Formula & Symmetry & Theory & Result \\
\hline
antiperovskite La$_3$InC & - & DFT (PBEsol) & volume of the unit cell (Z = 1) 137.8 Å³ \\
L12 Pd$_3$Au & - & DFT (PBE) & volume of the unit cell 64.05 Å³; number of atoms in the cell 4 \\
In$_4$B & C2/m & DFT (r2SCAN) & volume of the unit cell (120 atoms) 2723 Å³; volume per atom 22.69 Å³ \\
La$_6$CoCl$_{10}$ & P$\bar{1}$ & r2SCAN+rVV10 & volume of the unit cell 488.4 Å³; number of formula units Z 1 \\
Ti4C2SnP & P-6m2 & PET-OMAD-S (machine-learned potential) & volume of the unit cell 106.9 Å³; number of formula units Z 1; volume per atom 13.37 Å³ \\
ScSnO$_2$ & R$\bar{3}$m & DFT (PBEsol) & volume of the unit cell (hexagonal axes, Z = 3) 176.4 Å³ \\
LuReO2N2 & Cmcm & DFT (PBE) & volume of the unit cell (24 atoms) 379.9 Å³; volume per atom 15.83 Å³ \\
Ag3Rh3Cu6Al4 & Cm & DFT (PBEsol) & volume of the unit cell (32 atoms) 430.8 Å³ \\
dihafnium sulfide (Hf$_2$S) & P6$_3$/mmc & AM05 & volume of the unit cell 113.0 Å³; number of formula units Z 2 \\
rhombohedral bismuth selenide & - & MACE-MPA-0+D3(BJ) (machine-learned potential) & volume of the unit cell (hexagonal axes) 424.3 Å³; number of atoms in the cell 15 \\
MgY3N & R-3c & DFT (r2SCAN) & volume of the unit cell (hexagonal axes) 695.7 Å³; number of formula units Z 6 \\
Ti2RhC & R-3m & SevenNet-0 (machine-learned potential) & volume of the unit cell (hexagonal axes) 158.5 Å³; number of formula units Z 3 \\
Ba$_3$Mg$_3$AsP$_2$H$_3$ & R3 & MACE-MPA-0 (machine-learned potential) & volume of the unit cell (hexagonal axes) 778.9 Å³; number of formula units Z 3; volume per atom 21.64 Å³ \\
YBiTeO$_6$ & P2$_1$2$_1$2$_1$ & hybrid DFT (HSE06) & volume of the unit cell (36 atoms) 510.5 Å³; volume per atom 14.18 Å³ \\
SiO2 & C2/c & DFT (PBE) & volume of the unit cell 372.1 Å³; number of formula units Z 8; volume per atom 15.51 Å³ \\
dihafnium nitride (Hf$_2$N) & P4$_2$/mnm & DFT (PBEsol) & volume of the unit cell (Z = 2) 90.08 Å³; volume per atom 15.01 Å³ \\